formula; space group; system; theory; remark; result; experimental value
Nd2(C3H2O6)3·6H2O; R32; -; r2SCAN+rVV10; -; cell volume per atom 11 Å^3/atom; -
ErIBr₂; C2/m, No. 12; -; r2SCAN+rVV10 shifted to the HSE06 gap; -; "refractive index at 589 nm at 27° to the c axis 1.96; 589 nm refractive index along an indicatrix axis inclined at 44° to a 2.02; refractive index n along [010] at λ = 589 nm 2.03"; -
AgSbF₆; Ia3̄, No. 206; neutral vacancy on the Sb sublattice (VSb), Sb-rich; r2SCAN; -; "unrelaxed formation energy E_f 18.63 eV; net magnetic moment change Δμ 1 Bohr magnetons"; -
DyCu₂Ga₃; P6/mmm, No. 191; -; r2SCAN; -; incompressibility 106 GPa; -
NaSc(HPO₄)₂; Cc, No. 9; (010)-oriented surface, top layer HO, then 2 O, O, H, half a layer of P, PO, O and HO, from the bulk band edges; r2SCAN; -; E_vac − E_CBM 2.2 eV; -
Cs₃SO₄F; P4̄3m, No. 215; -; r2SCAN; -; ΔHf -2.2 eV atom⁻¹; -
ZrTiPt₂Pd₄; P4/mmm, No. 123; -; SevenNet-0 (machine-learned potential); -; incompressibility 193 GPa; -
LuNi; -; (010) film, about 8 Å thick; PBEsol; -; electron work function 3.8 eV; -
BaCu₂Au₉; I4₁/amd, No. 141; -; r2SCAN; -; DOS at the Fermi level (SOC included) 0.29 per eV per atom; -
B1 InSb; -; -; r2SCAN+rVV10; -; "G-modulus 20 GPa; Young's modulus (Y) 54 GPa"; "InSb (F-43m): shear modulus 23 GPa (isotropic average); InSb (zincblende, F-43m): Young's modulus 61.9 GPa (isotropic polycrystal average)"
Ag₂ZnO₄; I4₁/amd, No. 141; -; r2SCAN+U; -; "calculated density 6.25 g/cm^3; energy above the convex hull of competing phases 99 meV atom⁻¹"; -
AlInAs₂(112) [zincblende (110)] on top of InGaP₂(112) [zincblende (110)], lattice match 2; -; -; r2SCAN+rVV10; -; "W_sep 1.77 J m-2; closest approach of atoms across the junction 2.37 Å; dipole at the interface -0.08 eV"; -
Cs2MnSnO4; I-4; -; r2SCAN+U; -; "me* (DOS) 0.41 m_0; effective DOS Nc (T = 300 K) 6.5e+18 cm^-3; spacing of the two lowest conduction bands in the spin channel of the CBM 1.35 eV; effective mass of holes 5.9 m_0; valence-band density-of-states effective mass 6.2 m_0; effective density of states at the valence band edge at 300 K 3.9e+20 cm^-3"; -
Zr₄Ti₂Sn₃C₃; C2/c, No. 15; -; r2SCAN; -; "Vzz at the Ti nucleus 2.65 ×10²¹ V/m²; electric field gradient asymmetry η at the titanium nucleus 0.18; magnitude of the Ti quadrupole coupling constant 15.8 MHz; frequency of the uppermost Ti NQR line 3.38 MHz"; -
Pd₂Si; P6̄2m, No. 189; -0.75% uniaxial strain along [11-20]; PBEsol; -; "DOS near EF (about ±0.2 eV) 0.207 states/eV per atom; strain energy per atom 0.302 meV atom⁻¹; uniaxial stress (tension positive) -0.801 GPa"; -
Nb₃S₅; P1, No. 1; conduction electrons; r2SCAN + SOC; The undoped crystal's own electrons and holes change the coefficient by 10 μV/K or more up to 10²¹ per cm³ at 300 K, up to 10²¹ at 600 K and up to 10²¹ at 900 K, and the second set's often at heavier doping and lower temperature too. Those values, of which some even have their sign reversed, hang on the overlap, and on giving electrons and holes the same relaxation time. r2SCAN can close a real gap. HSE06 gives these bands no gap; "(PF/τ)_max (300 K) 2.0 ×10¹⁰ W/(m K² s); (PF/τ)_max (600 K) 0.19 ×10¹⁰ W/(m K² s)"; -